Calculated properties

Nd₃Ga₅SiO₁₄ in #143; r2SCAN; electronic permittivity by r2SCAN 3.71
CaPb₃Se₄ in #65; r2SCAN; electronic permittivity by r2SCAN 12.15
lithium strontium orthosilicate in #152; r2SCAN; electronic permittivity by r2SCAN 2.83
β-germanium nitride in #176; r2SCAN; electronic permittivity by r2SCAN 4.77
Na₆Ti₂O₇ in #13; r2SCAN; electronic permittivity by r2SCAN 2.76
H5BNCl in Cmc21; r2SCAN; electronic permittivity by r2SCAN 2.52
zinc-blende CdTe in F-43m; r2SCAN; electronic permittivity by r2SCAN 7.49; vs observed: electronic permittivity = 7.25 (zincblende)